DFT results

At the r2SCAN level, CeCoSi3 (space group I4mm) shows a largest atom-resolved magnetic moment of 0.65 μ_B, a magnetisation μ_0M of 0.00 T, a Fermi-level spin polarization magnitude of 0.0 % and a lowest energy among non-FM spin configurations, referenced to FM of -9 meV per magnetic atom.
According to r2SCAN, Ni3Pd5 (space group P4/mmm) has a largest atom-resolved magnetic moment of 1.05 μ_B, a magnetisation μ_0M of 0.47 T, a Fermi-level spin polarization magnitude of 75 % and a lowest energy among non-FM spin configurations, referenced to FM of 47 meV per magnetic atom.
According to r2SCAN, B2Co3Lu (space group P6/mmm) has a largest atom-resolved magnetic moment of 0.57 μ_B, a magnetisation μ_0M of 0.05 T, a Fermi-level spin polarization magnitude of 6 % and a lowest energy among non-FM spin configurations, referenced to FM of -9 meV per magnetic atom.
According to r²SCAN+U+rVV10, Cl3TlV (space group Pnma) has a largest atom-resolved magnetic moment of 2.42 μ_B, a magnetisation μ_0M of 0.00 T and a lowest energy among non-FM spin configurations, referenced to FM of -110 meV per magnetic atom.